DFT results

Nb2GaN (P6_3/mmc)
functional: DFT-r2SCAN
N 2p orbital occupancy per atom: 4.0
mean energy of the filled nitrogen 2p states measured from the Fermi level: -6.04 eV

K3Sm3ThSe8 (R-3m)
functional: r²SCAN+rVV10
volume per atom: 31.8 Å3/atom